With r²SCAN+rVV10, we obtain for CuBr3 (P-1) a spectral reflectance R(λ) at 450 nm of 34 %, a spectral reflectance R(λ) at 550 nm of 29 %, a spectral reflectance R(λ) at 633 nm of 34 % and a spectral reflectance R(λ) at 650 nm of 35 %.

With r2SCAN meta-GGA, we obtain for tetragonal NbPt12Zn3 (P4/mmm, no. 123) a spectral reflectance R(λ) at 450 nm of 60 %, a spectral reflectance R(λ) at 550 nm of 65 %, a spectral reflectance R(λ) at 633 nm of 66 % and a spectral reflectance R(λ) at 650 nm of 66 %.

Calculations on cubic Fe2HfSb (Fm-3m, no. 225) with r2SCAN meta-GGA yield a spectral reflectance R(λ) at 450 nm of 44 %, a spectral reflectance R(λ) at 550 nm of 42 %, a spectral reflectance R(λ) at 633 nm of 42 % and a spectral reflectance R(λ) at 650 nm of 42 %.

With r2SCAN meta-GGA, we obtain for tetragonal Ca2Ag3InGa4 (P-4m2, no. 115) a spectral reflectance R(λ) at 450 nm of 48 %, a spectral reflectance R(λ) at 550 nm of 55 %, a spectral reflectance R(λ) at 633 nm of 65 % and a spectral reflectance R(λ) at 650 nm of 68 %.

With r2SCAN meta-GGA, we obtain for tetragonal LaCoRuB2 (I-4m2, no. 119) a spectral reflectance R(λ) at 450 nm of 37 %, a spectral reflectance R(λ) at 550 nm of 47 %, a spectral reflectance R(λ) at 633 nm of 48 % and a spectral reflectance R(λ) at 650 nm of 49 %.

Calculations on CaAg8Ga4 (I4/mmm) with r2SCAN meta-GGA yield a spectral reflectance R(λ) at 450 nm of 70 %, a spectral reflectance R(λ) at 550 nm of 74 %, a spectral reflectance R(λ) at 633 nm of 74 % and a spectral reflectance R(λ) at 650 nm of 73 %.

With r2SCAN meta-GGA, we obtain for Zr2Ir (Pnma) a spectral reflectance R(λ) at 450 nm of 45 %, a spectral reflectance R(λ) at 550 nm of 49 %, a spectral reflectance R(λ) at 633 nm of 51 % and a spectral reflectance R(λ) at 650 nm of 51 %.

With r2SCAN meta-GGA, we obtain for tetragonal La2TiPt4Si3 (P-4m2, no. 115) a spectral reflectance R(λ) at 450 nm of 48 %, a spectral reflectance R(λ) at 550 nm of 41 %, a spectral reflectance R(λ) at 633 nm of 48 % and a spectral reflectance R(λ) at 650 nm of 48 %.

Calculations on rhombohedral Rh2ZnSn4 (R-3m, no. 166) with r2SCAN meta-GGA yield a spectral reflectance R(λ) at 450 nm of 52 %, a spectral reflectance R(λ) at 550 nm of 50 %, a spectral reflectance R(λ) at 633 nm of 54 % and a spectral reflectance R(λ) at 650 nm of 55 %.

Calculations on LaYIr2P2O2 (P4mm) with r2SCAN meta-GGA yield a spectral reflectance R(λ) at 450 nm of 39 %, a spectral reflectance R(λ) at 550 nm of 33 %, a spectral reflectance R(λ) at 633 nm of 30 % and a spectral reflectance R(λ) at 650 nm of 31 %.

Calculations on ThMgSn (I4/mmm) with r2SCAN meta-GGA yield a spectral reflectance R(λ) at 450 nm of 52 %, a spectral reflectance R(λ) at 550 nm of 52 %, a spectral reflectance R(λ) at 633 nm of 52 % and a spectral reflectance R(λ) at 650 nm of 52 %.

With r2SCAN meta-GGA, we obtain for V2WMo (P4/mmm) a spectral reflectance R(λ) at 450 nm of 57 %, a spectral reflectance R(λ) at 550 nm of 58 %, a spectral reflectance R(λ) at 633 nm of 58 % and a spectral reflectance R(λ) at 650 nm of 59 %.